DFT results

| Formula | Symmetry | Theory | Cell volume V [Å³] | Number of atoms in the cell |
|---|---|---|---|---|
| trigonal GeSi3 | P3m1, trigonal | GFN1-xTB (tight binding) | 90.23 | 4 |